First-principles data

Compound	Space group	Method	Remark	Result
K3PdO2	Pnma	r2SCAN	-	unit cell volume (Z = 4) 530.6 Å³
AlMn3Ir4	Im-3m	optB88-vdW	-	unit cell volume (16 atoms) 223.1 Å³
TeO2 (tellurium(IV) oxide)	P42/mbc	CHGNet 0.3.0+D3(BJ) (machine-learned potential)	doubtful: it relaxed to a cell whose proportions differ from the given one's by over 8%	unit cell volume 353.4 Å³; number of atoms in the cell 24
TlKCl2	R-3m	LDA	-	unit cell volume (hexagonal axes, Z = 3) 346.2 Å³; volume per atom 28.85 Å³
brownmillerite Cr2Ca2O5	-	r²SCAN+U	-	unit cell volume 440.6 Å³; number of atoms in the cell 36
ScGa2BN4	P-6m2	rev-vdW-DF2	-	unit cell volume (8 atoms) 120.9 Å³
BiBO3	R-3c	optB86b-vdW	-	unit cell volume (hexagonal axes, 30 atoms) 394.2 Å³
Al7Zn2Ti2	C2/m	r2SCAN	-	unit cell volume (Z = 2) 356.8 Å³
AlB4N5	R3m	PBEsol	-	unit cell volume (hexagonal axes, 30 atoms) 202.4 Å³
Zn2Cd3Te5	Cm	PBEsol	-	unit cell volume 630.9 Å³; number of formula units Z 2
CdRb2Cs2P2	R-3m	optB88-vdW	-	unit cell volume (hexagonal axes, Z = 3) 879.3 Å³; volume per atom 41.87 Å³
PtCo3Si4	R3	PBEsol	-	unit cell volume (hexagonal axes, 24 atoms) 275.2 Å³
Sn2GeS6	P-3m1	LDA	-	unit cell volume (Z = 1) 186.7 Å³; volume per atom 20.74 Å³
Zn4RuCe2	P4/nmm	PBE	-	unit cell volume 268.5 Å³; number of formula units Z 2
LiNaS	P4/nmm	PBEsol	-	unit cell volume (Z = 2) 103.4 Å³
Ru2Mo2CN3	P3m1	PBE	-	unit cell volume 83.93 Å³; number of formula units Z 1
Ga2Co4Ca3	C2/m	PBEsol	-	unit cell volume (Z = 2) 325.7 Å³
HfSiAs	P4/nmm	r2SCAN	-	unit cell volume (6 atoms) 106.0 Å³
CdP4	P21/c	r2SCAN	-	unit cell volume 206.9 Å³; number of atoms in the cell 10; volume per atom 20.69 Å³
Sn2Au2Ca	I4/mmm	HSE06	-	unit cell volume (10 atoms) 246.8 Å³; volume per atom 24.68 Å³
VS2	P-3m1	PBE+D3(BJ)	-	unit cell volume (3 atoms) 48.14 Å³
TaLu3O7	C2221	r²SCANh	-	unit cell volume (Z = 4) 559.2 Å³
AuCuMn2Zr12	Cmmm	PBEsol	-	unit cell volume 622.8 Å³; number of atoms in the cell 32
Si6CGe5	P3m1	PET-OMat-S (machine-learned potential)	-	unit cell volume 239.0 Å³; number of atoms in the cell 12